First-principles data

## tetragonal LaAsO$_{4}$ [I4$_{1}$/amd, no. 141]
PBEsol results
directionally averaged lattice thermal conductivity κ$_{L}$ at room temperature: 8.337 W/(m·K)
lattice thermal conductivity κ$_{⊥}$ (normal to c) at room temperature: 7.369 W/(m·K)
lattice thermal conductivity in the c direction at room temperature: 10.27 W/(m·K)
average lattice thermal conductivity of the isotopically pure crystal at room temperature: 8.344 W/(m·K)

## orthorhombic Al$_{2}$B$_{3}$N$_{5}$ [Imm2, no. 44], (001) biaxial strain, ε = +1%
PET-OMAD-S+D3(BJ) (machine-learned potential) results
directionally averaged lattice thermal conductivity κ$_{L}$ at room temperature: 98.82 W/(m·K)
average lattice thermal conductivity of the isotopically pure crystal at room temperature: 102.3 W/(m·K)

## rhombohedral LiNbO$_{3}$ [R3c, no. 161]
PBEsol results
directionally averaged lattice thermal conductivity κ$_{L}$ at room temperature: 4.006 W/(m·K)
lattice thermal conductivity κ$_{⊥}$ (normal to c) at room temperature: 3.586 W/(m·K)
lattice thermal conductivity in the c direction at room temperature: 4.845 W/(m·K)
average lattice thermal conductivity of the isotopically pure crystal at room temperature: 4.011 W/(m·K)
expt.: thermal conductivity = 4.6 W/(m K), thermal conductivity = 4.5 W/(m K) (single crystal, in the basal plane, 300 K), thermal conductivity = 4.4 W/(m K) (single crystal, along c, 300 K)